Task: estimate the r²SCAN result for Y₂Zn₁₂Ga₅ (space group R-3m).
Answer: average Bader charge of Y 1.61 e, average Bader charge of Zn -0.17 e and average Bader charge of Ga -0.24 e